{"formula": "tetragonal Pb2CdSnTe4 (lead cadmium tin telluride)", "sg": "P4/mmm, No. 123", "xc": "DFT-r2SCAN", "V/N [Å^3/atom]": 33}
{"formula": "Hf2Sn", "sg": "P63/mmc", "xc": "PET-OMat-S (machine-learned potential)", "V/N [Å^3/atom]": 22}